Sr2ZnN2 (space group I4/mmm) / PBE / volume of the conventional unit cell (Z = 2): 194.2 Å³
rhombohedral Al$_2$NP (space group R3m) / r2SCAN / unit cell volume (hexagonal axes): 180.3 Å³ / number of atoms in the cell: 12
tetragonal YCuOSe (space group P4/nmm) / r2SCAN / cell volume (Z = 2): 131.0 Å³ / volume per atom: 16.37 Å³
rhombohedral ScNbP$_2$ (space group R$\bar{3}$m) / PBEsol / conventional cell volume (hexagonal axes, Z = 3): 200.2 Å³
tetragonal USn$_3$ (space group P4/mmm) / PBEsol / unit-cell volume: 94.41 Å³ / number of atoms in the cell: 4
orthorhombic YScO$_3$ (space group Ibca) / r2SCAN / unit-cell volume: 1071 Å³ / number of formula units Z: 16
monoclinic InGa$_4$NAs$_4$ (space group Cm) / PBEsol / cell volume V: 415.8 Å³ / number of atoms in the cell: 20 / volume per atom: 20.79 Å³
monoclinic C$_6$H$_8$N$_2$O$_4$S (space group P2$_1$/m) / r²SCAN+rVV10 / conventional cell volume (42 atoms): 414.1 Å³